Simulation summary

We ran r2SCAN on CuIn3Sc12 (P4/mmm) and found that its formation energy from the elements is -0.25 eV/atom.